Calculated properties

DFT (r2SCAN) gives MgHf3N [Cmcm] a partial DOS of Hf 5d states at EF per eV and Hf atom of 0.73 and a partial DOS of N 2p states at EF per eV and N atom of 0.064.
r²SCAN+rVV10 gives rhombohedral SnZnLiSbO6 [R3, rhombohedral] a computed Eg (direct) of 2.45 eV.
DFT (r2SCAN) predicts that orthorhombic Sn2ZnLa3 [Pnma, orthorhombic] has an enthalpy of formation of -0.8 eV per atom.
r²SCAN+rVV10 with HSE06 band edges predicts that Pm-3m PrCd(100) on R-3m NaLuS2(10-14) (remark: this method failed a lab check: a barrier's change between two metals on one substrate; 4f levels left out) has a barrier height ΦBn of 0.28 eV and a barrier height ΦBp of 2.97 eV.
PBE0 gives cubic TiBr4 a computed Eg of 4.9 eV.
hybrid DFT (HSE06) predicts that BaH2I [Fmmm] has a computed Eg of 3.9 eV.
r²SCAN+rVV10 gives orthorhombic Sr5Si2P6 [Pbam, orthorhombic] a phonon contribution to the Helmholtz free energy (T = 50 K) of 37 meV atom⁻¹, a phonon contribution to the Helmholtz free energy (T = 100 K) of 34 meV atom⁻¹, a phonon contribution to the Helmholtz free energy (T = 200 K) of 18 meV atom⁻¹, a phonon contribution to the Helmholtz free energy (T = 298 K) of -8 meV atom⁻¹, a phonon contribution to the Helmholtz free energy (T = 600 K) of -131 meV atom⁻¹ and a phonon contribution to the Helmholtz free energy (T = 1000 K) of -352 meV atom⁻¹.
r²SCAN + spin-orbit coupling gives conduction electrons in r-BS [R-3m, rhombohedral] a peak thermoelectric power factor per relaxation time at 300 K of 56 ×10¹⁰ W/(m K² s), a peak thermoelectric power factor per relaxation time at 600 K of 120 ×10¹⁰ W/(m K² s) and a peak thermoelectric power factor per relaxation time at 900 K of 190 ×10¹⁰ W/(m K² s).
DFT-PBEsol predicts that cubic TaSr6Se8 [Fm-3m, cubic] has an electronic density of states near the Fermi level (within about 0.4 eV) of 0.441 states/eV per atom.
DFT (r2SCAN) predicts that monoclinic RuSiO3 [C2/c, monoclinic] (nonmagnetic calculation) has an enthalpy of formation of -1.8 eV per atom.
the RPA on formation and cohesion (on r²SCAN's orbitals) predicts that Ca(SH)2 [Pnnm] has a formation energy in the random phase approximation of -1.07 eV per atom and a RPA atomization energy per atom of 3.41 eV per atom.
r²SCAN+rVV10 with HSE06 band edges predicts that orthorhombic Cu3Al (100) on top of rhombohedral ZnCO3 (10-14) (remark: this method failed a lab check: a barrier's change between two metals on one substrate) has a barrier height ΦBn of 2.56 eV and a barrier height ΦBp of 3.28 eV.
DFT (r2SCAN) gives monoclinic TiNa2F5 [P2_1/c, monoclinic] (remark: the magnetic order is undecided) a maximum atomic magnetic moment μ_max of 0.71 μB, a net magnetization of 0.11 T and an energy of the lowest non-ferromagnetic order relative to the ferromagnetic state of 0.0 meV per magnetic atom.
hybrid DFT (HSE06) gives a (110)-cut slab of PtSi (ca. 8 Å thick) a computed Eg of 0.0 eV.
r²SCAN+rVV10 gives a-TaGeOx (Ta:Ge = 54:46) (remark: a learned potential made the glass) a mass density ρm of 5.926 g/cm³, a tensile modulus of 70.9 GPa, a mean coordination of the cations of 4.93, an average bond length of 1.871 Å and a formation energy relative to the pure elements of -2.47 eV per atom.
DFT (r2SCAN) predicts that tetragonal ZnMg8 [I4/mmm, tetragonal] has a compression modulus of 42 GPa.
DFT (r2SCAN) predicts that monoclinic RhAsP [P2_1/c, monoclinic] has a first-neighbor distance r(Rh–P) of 2.33 Å and a first-neighbor distance r(As–P) of 2.35 Å.
DFT (r2SCAN) gives Ni3Sn [P63/mmc] a maximum phonon energy of 34 meV.
r²SCAN+U gives cubic InMn3Tl4F12 [Im-3m, cubic] a per-atom electron population of the occupied Tl(6s) states of 1.9, a centroid of the occupied Tl 6s PDOS (E_VBM = 0) of -5.72 eV, a per-atom electron population of the occupied Tl(6p) states of 0.5, a centroid of the occupied Tl 6p PDOS (E_VBM = 0) of -6.29 eV, a per-atom electron population of the occupied Mn(3d) states of 5.1 and a centroid of the occupied Mn 3d PDOS (E_VBM = 0) of -4.01 eV.
r²SCAN+rVV10 shifted to the HSE06 gap gives triclinic IrICl2 [P-1, triclinic] a n(589 nm) at 20° from c of 2.32, a RI at 589 nm (vibration direction 33° from a) of 2.57 and a refractive index at 589 nm in a direction 41° from the b axis of 2.72.
DFT (r2SCAN) predicts that ScNbO4 [C2/m] has a main component Vzz of the EFG tensor at Sc of -0.88 ×10²¹ V/m², a (Vxx − Vyy)/Vzz at the Sc site of 0.92, a magnitude of CQ(Sc) of 4.69 MHz, a highest Sc NQR frequency of 0.913 MHz, a main component Vzz of the EFG tensor at Nb of 1.90 ×10²¹ V/m² and a (Vxx − Vyy)/Vzz at the Nb site of 0.86.
r²SCAN+rVV10 and r²SCAN predicts that 3R-MoS2 has a max. thickness-shear k² of 2.4 %, a maximum e31,f of a clamped film of 0.66 C m⁻² and a maximum piezoelectric energy-harvesting figure of merit (FOM) of 3.3 GPa.
r²SCAN+rVV10 gives orthorhombic Sn2BaS5 [Pccn, orthorhombic] an E_hull of 6 meV atom⁻¹, a crystal binding energy relative to isolated atoms of 4.11 eV per atom, a mass per unit volume of 4.39 g/cm³ and a heat of formation with spin-orbit effects included of -1.044 eV per atom. In the lab, Sn2BaS5 (orthorhombic) shows a density of 4.407 g/cm³ (single crystal, X-ray diffraction).
r²SCAN+rVV10 predicts that La4Cu3Bi8 [P-4m2] has a volume-normalized absorption cross section of a small nanosphere in water (400–700 nm) of 14 μm²/μm³ and a volume-normalized absorption cross section of a small nanosphere in water (700–1350 nm) of 7.5 μm²/μm³.
DFT (r2SCAN) predicts that monoclinic YBS3 [P2_1/c, monoclinic] has a G of 31.3 GPa, a tensile modulus of 80.0 GPa, a Poisson's ratio of 0.28, a mass per unit volume of 3.36 g/cm³, a bulk modulus (K) of 59.6 GPa and an AU of 0.55.
hybrid DFT (HSE06) gives K3Pm2TmTe6 [C2/m] (remark: 4f levels left out) a computed Eg of 1.9 eV.
DD-r²SCANH with spin-orbit coupling gives orthorhombic Sc2TeSe2 [Immm, orthorhombic] a computed Eg of 1.3 eV.
DFT (r2SCAN) predicts that tetragonal SnGaAg2 [P4/mmm, tetragonal] has a density of states at the Fermi level with spin-orbit coupling of 0.30 per eV per atom.
DFT (r2SCAN) predicts that monoclinic AuPt4P [C2/c, monoclinic] has a width of the hyperbolic region of 0.00 eV and a ⟨ε2^inter⟩ (800–2500 nm) of 42.
DFT (r2SCAN) gives Ti12PtIn3 [P4/mmm] a density of states at the Fermi level with spin-orbit coupling of 0.51 per eV per atom.
DFT (r2SCAN) predicts that orthorhombic Mg2BO3F [Pnma, orthorhombic] has an O a-axis RMS displacement at 298 K of 0.072 Å, a root mean square displacement (RMSD) of O along the crystallographic b axis at 298 K of 0.086 Å, a u_rms,∥c(O, 298 K) of 0.079 Å, a F a-axis RMS displacement at 298 K of 0.080 Å, a root mean square displacement (RMSD) of F along the crystallographic b axis at 298 K of 0.086 Å and a u_rms,∥c(F, 298 K) of 0.077 Å.
PBEsol+DMFT predicts that tetragonal Al2NiCoIr2Zr2 [P-4m2, tetragonal] has a largest persistent d-electron local moment in the paramagnet of 0.796 μB and a max. d-shell μ_inst of 1.554 μB.